Task: estimate the SG4 result for CaNiC2 (space group Amm2).
Answer: volume of the conventional unit cell (8 atoms) 97.55 Å³ and volume per atom 12.19 Å³

Task: estimate the r2SCAN+rVV10 result for WSb2Se5 (space group C2).
Answer: volume of the conventional unit cell (80 atoms) 2066 Å³ and volume per atom 25.82 Å³

Task: estimate the BLYP result for Mn₃Ta₂O₈ (space group I4₁/a).
Answer: volume of the conventional unit cell 1333 Å³ and number of atoms in the cell 104

Task: estimate the r2SCAN+rVV10 result for K₃(O₂)Br (space group P4/mmm).
Answer: volume of the conventional unit cell (6 atoms) 154.5 Å³

Task: estimate the r²SCAN result for TaN (space group C2/m).
Answer: volume of the conventional unit cell (Z = 10) 238.8 Å³

Task: estimate the PBEsol result for Ga₃Ge₂ (space group P4/mbm).
Answer: volume of the conventional unit cell (10 atoms) 190.0 Å³ and volume per atom 19.00 Å³

Q: What does r2SCAN+rVV10 give for LiTlPo (space group P63mc)?
A: The volume of the conventional unit cell is 175.3 Å³, the number of atoms in the cell is 6 and the volume per atom is 29.22 Å³.

Q: What does r2SCAN+rVV10 give for beta-tin-type InSb (space group I-4m2)?
A: The volume of the conventional unit cell is 108.3 Å³ and the number of formula units Z is 2.

Task: estimate the r2SCAN+rVV10 result for Al₂PN (space group Amm2).
Answer: volume of the conventional unit cell 122.2 Å³, number of formula units Z 2 and volume per atom 15.28 Å³

Task: estimate the r²SCAN result for MnIrSn (space group P4/nmm).
Answer: volume of the conventional unit cell 110.1 Å³ and number of formula units Z 2

Q: What does r²SCAN give for Sr₂Te₅Se (space group Cmm2)?
A: The volume of the conventional unit cell is 526.1 Å³ and the number of formula units Z is 2.

Task: estimate the PBE+U result for Eu₂Sc₂Pt₇Si₂ (space group Pbam).
Answer: volume of the conventional unit cell (26 atoms) 472.7 Å³